[r²SCAN+U] LaMn4O(BO3)3 in Cm: mean Bader basin volume V_Bader of La = 17.8 Å^3, mean Bader basin volume V_Bader of Mn = 10.5 Å^3, mean Bader basin volume V_Bader of B = 1.6 Å^3, mean Bader basin volume V_Bader of O = 14.1 Å^3
[r²SCAN+rVV10] Ca8AuBi5 in I-4: mean Bader basin volume V_Bader of Ca = 15.8 Å^3, mean Bader basin volume V_Bader of Au = 43.7 Å^3, mean Bader basin volume V_Bader of Bi = 52.7 Å^3
[r2SCAN meta-GGA] NaSr3TaO6 in R-3c: mean Bader basin volume V_Bader of Na = 8.1 Å^3, mean Bader basin volume V_Bader of Sr = 16.9 Å^3, mean Bader basin volume V_Bader of Ta = 8.8 Å^3, mean Bader basin volume V_Bader of O = 15.4 Å^3
[r2SCAN meta-GGA] Y2IrZn in Fm-3m: mean Bader basin volume V_Bader of Y = 15.2 Å^3, mean Bader basin volume V_Bader of Ir = 32.0 Å^3, mean Bader basin volume V_Bader of Zn = 21.3 Å^3
[r2SCAN meta-GGA] Y3Mg3AgAl2 in P-62m: mean Bader basin volume V_Bader of Y = 18.8 Å^3, mean Bader basin volume V_Bader of Mg = 8.9 Å^3, mean Bader basin volume V_Bader of Ag = 45.2 Å^3, mean Bader basin volume V_Bader of Al = 41.9 Å^3
[r2SCAN meta-GGA] Rb2PbCr2O8 in R-3m: mean Bader basin volume V_Bader of Rb = 23.1 Å^3, mean Bader basin volume V_Bader of Pb = 21.2 Å^3, mean Bader basin volume V_Bader of Cr = 7.1 Å^3, mean Bader basin volume V_Bader of O = 15.9 Å^3
[r2SCAN meta-GGA] Cr6CN2 in P-31m: mean Bader basin volume V_Bader of Cr = 10.7 Å^3, mean Bader basin volume V_Bader of C = 10.6 Å^3, mean Bader basin volume V_Bader of N = 9.3 Å^3
[r2SCAN meta-GGA] CeMgGa in P-62m: mean Bader basin volume V_Bader of Ce = 25.0 Å^3, mean Bader basin volume V_Bader of Mg = 9.3 Å^3, mean Bader basin volume V_Bader of Ga = 39.9 Å^3
[r²SCAN+rVV10] Cs2KMg2I7 in I4/mmm: mean Bader basin volume V_Bader of Cs = 40.9 Å^3, mean Bader basin volume V_Bader of K = 25.9 Å^3, mean Bader basin volume V_Bader of Mg = 6.5 Å^3, mean Bader basin volume V_Bader of I = 52.6 Å^3
[r2SCAN meta-GGA] ZrNiPd2 in P4/mmm: mean Bader basin volume V_Bader of Zr = 12.4 Å^3, mean Bader basin volume V_Bader of Ni = 13.3 Å^3, mean Bader basin volume V_Bader of Pd = 17.2 Å^3
[r²SCAN+rVV10] TiTa2Se2S4 in P3m1: mean Bader basin volume V_Bader of Ti = 9.6 Å^3, mean Bader basin volume V_Bader of Ta = 12.8 Å^3, mean Bader basin volume V_Bader of Se = 28.4 Å^3, mean Bader basin volume V_Bader of S = 24.4 Å^3
[r²SCAN+rVV10] RaSrAs6 in Cm: mean Bader basin volume V_Bader of Ra = 29.7 Å^3, mean Bader basin volume V_Bader of Sr = 20.8 Å^3, mean Bader basin volume V_Bader of As = 27.8 Å^3
[r2SCAN meta-GGA] TiNb5Co6 in Immm: mean Bader basin volume V_Bader of Ti = 10.0 Å^3, mean Bader basin volume V_Bader of Nb = 14.7 Å^3, mean Bader basin volume V_Bader of Co = 14.9 Å^3
[r2SCAN meta-GGA] PtSiSb in P21/c: mean Bader basin volume V_Bader of Pt = 22.5 Å^3, mean Bader basin volume V_Bader of Si = 13.8 Å^3, mean Bader basin volume V_Bader of Sb = 22.9 Å^3
[r2SCAN meta-GGA] Hf2Zr3In in Pmc21: mean Bader basin volume V_Bader of Hf = 24.4 Å^3, mean Bader basin volume V_Bader of Zr = 20.3 Å^3, mean Bader basin volume V_Bader of In = 26.7 Å^3
[r²SCAN+rVV10] AgCu2TeSe4 in I-42m: mean Bader basin volume V_Bader of Ag = 23.0 Å^3, mean Bader basin volume V_Bader of Cu = 14.9 Å^3, mean Bader basin volume V_Bader of Te = 29.0 Å^3, mean Bader basin volume V_Bader of Se = 28.1 Å^3